First-principles data

When Zr4GaN2S [P-6m2] is calculated with DFT-r2SCAN, the energy width ΔE of the hyperbolic window is 0.00 eV and the average interband contribution to Im(ε) in the 800–2500 nm range is 36.